First-principles data

formula, symmetry, case, method, onset of the high-absorption region (α ≥ 10/μm) [eV], spectral reflectance at 589 nm [%], refractive index n (λ = 589 nm), k at 589 nm, refractive index n (λ = 193 nm), k at 193 nm, expt.
CuC2N3, Cmcm, +3.6% shear strain between [001] and [100], r2SCAN+D3(BJ), 2.785, 17.54, 2.441, 0.000, 1.603, 1.150, -
downeyite (selenium dioxide), -, under 1.5 GPa, rev-vdW-DF2, 3.738, 16.93, 2.398, 0.000, 1.630, 1.536, SeO2 (P42/mbc) at ambient pressure: refractive index 1.76 (at 589 nm)
Pb₂H₂O₂ClBr, "P3m1, no. 156", -, DD-RSH-CAM, 5.312, 11.56, 2.030, 0.000, 2.326, 1.225, -
magnesium orthovanadate (Mg₃V₂O₈), "R3̄m, no. 166", -, DFT (PBEsol), 3.480, 16.44, 2.364, 0.000, 1.972, 1.129, -
TiGeO4, I-4, on the lattice of SiGeO4, optPBE-vdW, 4.858, 9.683, 1.903, 0.000, 2.563, 1.038, -